DFT results

Sb3AsSe6 (P21/m) by r2SCAN+rVV10 -> pressure derivative of the band gap 37.2 meV/GPa, calculated ∂Eg/∂(ln V) -0.86 eV, calculated V(∂Eg^dir/∂V) -0.11 eV, bulk modulus under hydrostatic loading 23.1 GPa
AgNiGaF6 (P-31c) by r2SCAN+U -> pressure derivative of the band gap -62.5 meV/GPa, calculated ∂Eg/∂(ln V) 3.24 eV, calculated V(∂Eg^dir/∂V) 3.24 eV, volume dependence of the magnetic moment, ∂ln m/∂ln V 0.00, bulk modulus under hydrostatic loading 51.8 GPa
LiAgSO4 (No. 82) by r2SCAN -> pressure derivative of the band gap 5.8 meV/GPa, calculated ∂Eg/∂(ln V) -0.29 eV, calculated V(∂Eg^dir/∂V) -0.59 eV, bulk modulus under hydrostatic loading 49.5 GPa
V4O5F7 (No. 1) by r2SCAN+U -> pressure derivative of the band gap 9.8 meV/GPa, calculated ∂Eg/∂(ln V) -0.26 eV, calculated V(∂Eg^dir/∂V) -0.31 eV, volume dependence of the magnetic moment, ∂ln m/∂ln V 0.06, bulk modulus under hydrostatic loading 26.4 GPa